DFT results

[r2SCAN+rVV10 shifted to the HSE06 gap] Ba4Bi2O (I4mm): calculated absorption onset relative to the band gap = 0.03 eV, threshold energy for direct absorption of 10 per micrometer = 1.95 eV, 589 nm absorption coefficient due to k-conserving transitions = 16 per μm, ideal solar cell efficiency for a 0.5 μm thick absorber with direct absorption only = 30.9 %
[r2SCAN+rVV10] MnAl2Te4 (I-42m): CBM effective mass = 0.67 m₀
[r2SCAN+rVV10] TbSb (Fm-3m), (110) surface, ending in half a plane of TbSb over TbSb: work function Φ = 4.19 eV
[DFT (r2SCAN)] gallium(III) nitride, (P_N + Li_Ga) complex (remark: Li_Ga–P_N(+2) can rearrange into a lower defect; Li_Ga–P_N can rearrange into a lower defect): (+2/-1) charge transition level above the VBM = 0.67 eV
[DFT (r2SCAN)] Zr3RuGa3 (C2/m): CIELAB lightness L* = 75, redness (a*) = 1, colour coordinate b* = 3, C* = 3
[DFT (r2SCAN)] Ni3AuBi8 (R-3): EFG tensor eigenvalue V_zz for Ni = -1.88 ×10²¹ V/m², Ni quadrupolar asymmetry parameter η_Q = 0.19, magnitude of the Ni quadrupole coupling constant = 7.38 MHz, highest nuclear quadrupole resonance frequency of nickel = 3.71 MHz
[DFT (r2SCAN)] ZrPN3 (C2/c), at 300 K: single-grain lattice thermal conductivity κ_l (a axis, 100 nm grain) = 4.1 W m⁻¹ K⁻¹, intragranular κ_lat along the b axis (grain size 100 nm) = 3.8 W m⁻¹ K⁻¹, κ_L along c in a single 100 nm grain = 7.6 W m⁻¹ K⁻¹
[r2SCAN and r2SCAN+rVV10] AgCuInGaTe4 (I-4): clamped-ion dielectric permittivity ε(∞) = 10.9, ionic part of the relative permittivity = 2.15, refractive index n = 3.30, refractive index anisotropy (Δn) = 0.013, reflectance in the transparent region below the gap = 0.286, optical polarizability = 43.9 Å³ per formula unit
[r2SCAN with spin–orbit coupling] LaPdScTe3 (P2_1/m), hole-type charge carriers (remark: The undoped crystal's own electrons and holes change the coefficient by 10 μV/K or more up to 10²⁰ per cm³ at 300 K, up to 10²⁰ at 600 K and up to 10²⁰ at 900 K, and the second set's often at heavier doping and lower temperature too. Those values, of which some even have their sign reversed, hang on the overlap, and on giving electrons and holes the same relaxation time. r2SCAN can close a real gap. HSE06 gives these bands no gap): 600 K Seebeck coefficient when doped to 1e+18 carriers per cubic centimeter = -10 uV/K, 600 K Seebeck coefficient when doped to 1e+19 carriers per cubic centimeter = -8 uV/K, 600 K Seebeck coefficient when doped to 1e+20 carriers per cubic centimeter = 17 uV/K, 600 K Seebeck coefficient when doped to 1e+21 carriers per cubic centimeter = 17 uV/K
[DFT (r2SCAN)] La2PdZn5 (Cmcm): avg. Bader charge (La) = 1.46 e, avg. Bader charge (Pd) = -1.21 e, avg. Bader charge (Zn) = -0.34 e
[DFT (LDA)] CaHfN2 (P4/nmm): calculated VBM–CBM gap = 1.74 eV
[hybrid DFT (HSE06)] MgRh2S4 (Fd-3m), on the lattice of MnRh2S4: calculated VBM–CBM gap = 2.11 eV
[DFT (r2SCAN)] NaSb5O8 (P-1): avg. Bader charge (Na) = 0.90 e, avg. Bader charge (Sb) = 1.91 e, avg. Bader charge (O) = -1.31 e
[r2SCAN+U] NiPt3O6 (Cmmm): Ni spin moment magnitude (with SOC) = 1.73 μB
[DFT (r2SCAN)] Ba3CuPu2O9 (C2/m): V/N = 15.3 A^3/atom
[HSE06+D3] Zr2TiS3H3Br3 (Cm): D_calc = 4.564 g/cc, nearest-neighbor distance averaged over all atoms = 2.256 Å, lattice parameter a = 5.991 Å, length of lattice vector b = 10.38 Å, unit cell dimension c = 6.955 Å, lattice parameter β (conventional cell) = 106.6 °
[r2SCAN+rVV10] CaZnInBr5 (C2/c): avg. Bader charge (Ca) = 1.56 e, avg. Bader charge (Zn) = 1.04 e, avg. Bader charge (In) = 0.77 e, avg. Bader charge (Br) = -0.68 e
[r2SCAN with spin–orbit coupling] hexagonal GST147, electrons as charge carriers (remark: The undoped crystal's own electrons and holes change the coefficient by 10 μV/K or more up to 10¹⁸ per cm³ at 300 K, up to 10¹⁹ at 600 K and up to 10²⁰ at 900 K, and the second set's often at heavier doping and lower temperature too. Those values, of which some even have their sign reversed, hang on the gap, and on giving electrons and holes the same relaxation time. r2SCAN usually makes a gap too narrow. HSE06 gives these bands a gap of 0.10 eV): 300 K Seebeck coefficient when doped to 1e+19 carriers per cubic centimeter = -123 uV/K, 300 K Seebeck coefficient when doped to 1e+20 carriers per cubic centimeter = -55 uV/K
[DFT (r2SCAN)] K3InBr4 (I4/mmm), +3.6% biaxial strain in the (001) plane: lowest zone-centre optic mode frequency (negative when imaginary) = -36.04 cm^-1, average electronic part of the relative permittivity = 3.032, static refractive index n(0) averaged over directions = 1.741
[DFT (r2SCAN)] Ca5Zn2Ga (I4/mcm): Zn 3d orbital occupancy per atom = 10, barycentre of the filled part of the Zn 3d band referenced to the Fermi energy = -7.34 eV, Ga 4s orbital occupancy per atom = 1.7, barycentre of the filled part of the Ga 4s band referenced to the Fermi energy = -5.66 eV, Ga 4p orbital occupancy per atom = 3.8, barycentre of the filled part of the Ga 4p band referenced to the Fermi energy = -1.04 eV
[DFT (r2SCAN)] YAu3Zn9 (C2/m): ω_p = 5.04 eV, RMS Fermi velocity = 6.72 ×10⁵ m/s, interconnect figure of merit ρλ = 14.1 ×10⁻¹⁶ Ω m², ω_p,min = 4.56 eV, maximum plasma frequency = 5.75 eV, resistivity–mean free path product along the best axis = 11.7 ×10⁻¹⁶ Ω m²
[DFT (r2SCAN)] RuPd3Pt12 (P4/mmm): ρλ product along the least favorable axis = 9.38 ×10⁻¹⁶ Ω m², transport spin polarisation = 17 %
[TM] L12 NbRu3, In_Nb, 1 in 8: electronic density of states near the Fermi level (within about 0.4 eV) = 1.160 states/eV per atom
[DFT (r2SCAN)] Li3LaBi2 (P-3m1), at 600 K: Λ_median of heat-carrying phonons = 18 nm, thermal-conductivity-weighted median phonon group velocity = 1.8 km/s, median τ_ph (heat carriers) = 9.3 ps
[DFT (r2SCAN)] La2Rh2Pd4B (P4/mmm): partial DOS of La 5d states at E_F per eV and La atom = 0.18, partial DOS of La 4f states at E_F per eV and La atom = 0.023, partial DOS of Rh 4d states at E_F per eV and Rh atom = 0.14, partial DOS of Pd 4d states at E_F per eV and Pd atom = 0.060, partial DOS of B 2p states at E_F per eV and B atom = 0.29
[DFT (r2SCAN)] Co4ZnGa5 (P4/mmm): ρλ product along the least favorable axis = 48.1 ×10⁻¹⁶ Ω m²
[r2SCAN+rVV10 shifted to the HSE06 gap] C17H13ClN2O (P-1): zero-frequency electronic refractive index = 1.85, clamped-ion dielectric permittivity ε(∞) = 3.43, optical constant n at 589 nm = 1.94, long-wavelength birefringence = 0.366, birefringence Δn at 589 nm = 0.426, ν_d = 12
[r2SCAN+rVV10] P6_3/mcm Ti5Si3(10-10)/F-43m CdSe(110) interface: shortest nearest-neighbor distance across the interface = 2.53 Å, interface dipole Δ = -0.75 eV
[r2SCAN+rVV10] Ta(110)/fluorite-type PbF2(111) (remark: the interface didn't stay intact; this method failed its lab check): reversible work per unit area to separate the interface into two free surfaces = 1.62 J m-2, work of adhesion W_ad (at most 2γ_metal) = 1.62 J m-2, wetting angle = 116 °
[r2SCAN+rVV10] Pnma BaCu2Se2(100)/Pm-3m KMgH3(110) interface: work per unit area to separate the interface into two free surfaces = 1.29 J m-2, shortest nearest-neighbor distance across the interface = 1.55 Å, interface dipole Δ = 2.10 eV
[PET-OMAD-S (machine-learned potential)] MgGa(11-20) slab (P-6m2), 4.7 Å film: surface energy = 0.69 J m-2
[r2SCAN+rVV10] Ba4SeS3 (P2/m), at 300 K: single-grain lattice thermal conductivity κ_l (a axis, 100 nm grain) = 2.2 W m⁻¹ K⁻¹, intragranular κ_lat along the b axis (grain size 100 nm) = 2.5 W m⁻¹ K⁻¹, κ_L along c in a single 100 nm grain = 2.7 W m⁻¹ K⁻¹